DFT results

With r²SCAN, we obtain for Hf<sub>4</sub>Ti<sub>2</sub>C<sub>3</sub>S<sub>3</sub> (C2/c) a Drude plasma energy ħΩ_p of 2.78 eV, an RMS Fermi velocity of 4.75 ×10⁵ m/s, an electrical resistivity times electron MFP of 32.3 ×10⁻¹⁶ Ω m², a ħω_p,min of 1.89 eV, a ħω_p (max) of 3.13 eV and a ρλ product along the best axis of 25.8 ×10⁻¹⁶ Ω m².
With r²SCAN with spin–orbit coupling, we obtain for AgGaSeS (Cc) a thermopower of the undoped material at 600 K assuming DOS-proportional scattering of -987 uV/K and a thermopower of the undoped material at 900 K assuming DOS-proportional scattering of -645 uV/K.
Calculations on GdLu(PO<sub>4</sub>)<sub>2</sub> (I-4m2) with r²SCAN yield a Curie–Weiss temperature of -0.19 K.
Calculations on BaGa2Se2S2 (Cccm) with r²SCAN+rVV10 yield a heat of formation of -1.33 eV/atom.
With r²SCAN, we obtain for YRh5InAs2 (P4/mmm) an avg. Bader charge (Y) of 1.85 e, an avg. Bader charge (Rh) of -0.42 e, an avg. Bader charge (In) of 0.79 e and an avg. Bader charge (As) of -0.28 e.
With r²SCAN+rVV10, we obtain for Nb<sub>3</sub>O<sub>5</sub>F<sub>4</sub> (C2/m) a shear modulus G of 65 GPa and a Young's modulus E of 167 GPa.
With r²SCAN+rVV10 with HSE06 band edges, we obtain for F<sub>Se</sub> in CsErZnSe<sub>3</sub> (Cmcm) (8f site at (0, 0.38, 0.56)) a luminescence band width at room temperature for capture of a hole by the defect with charge -1 of 0.51 eV.
With HSE06, we obtain for a N<sub>Ge</sub>-In<sub>Ge</sub> pair in α-Ge a defect magnetic moment μ in the q = 0 state of 0 μB and a defect magnetic moment μ in the q = -1 state of 1 μB.
Calculations on K2SnP2 (Ibam) with r²SCAN+rVV10 yield a principal EFG component V<sub>zz</sub> at the P site of -8.22 ×10²¹ V/m² and an EFG asymmetry (P) of 0.70.
Calculations on the (100) facet of Nb<sub>3</sub>Se<sub>5</sub>Cl<sub>7</sub> (P2<sub>1</sub>/m) (terminated by 2 Cl over Se, Nb and Se<sub>2</sub>Cl, from the bulk band edges) with r²SCAN+rVV10 yield a surface EA of 4.79 eV.
With r²SCAN, we obtain for LuNiGa<sub>5</sub> (P4/mmm) (biaxially strained by +3% in the (001) plane) a volume of 17.3 Å³ per atom.
With r²SCAN, we obtain for NpSc<sub>5</sub>Ru<sub>6</sub> (Cmmm) a heat of formation of -0.60 eV/atom.
Calculations on KAgH<sub>2</sub> (I-42d) with HSE06 yield a computed energy band gap of 3.19 eV.
With the study of a molecule's splitting in DFT (r²SCAN, on a path from the gas that only a learned potential relaxed), we obtain for the (001) facet of Ta<sub>2</sub>Nb<sub>5</sub>W<sub>5</sub> (C2/m) (remark: on the TaNbW side of (001)) an E<sub>a</sub>(H<sub>2</sub>(g) dissociative adsorption, r2SCAN) of 0 eV.
With r²SCAN, we obtain for AlTaO4 (C2/m) (at 600 K) a median mean free path Λ of thermal energy carriers of 40 nm, a median group velocity of heat-carrying phonons of 3.3 km s⁻¹ and a median relaxation time of heat-carrying phonons of 10 ps.
With r²SCAN+rVV10, we obtain for Ba<sub>2</sub>LaAl<sub>2</sub>As<sub>4</sub> (C2/m) a stiffness coefficient c<sub>44</sub> of 17.2 GPa, a stiffness coefficient c<sub>55</sub> of 23.0 GPa, a stiffness coefficient c<sub>66</sub> of 32.8 GPa, a stiffness coefficient c<sub>15</sub> of 1.6 GPa, a stiffness coefficient c<sub>25</sub> of 2.1 GPa and a stiffness coefficient c<sub>35</sub> of 2.6 GPa.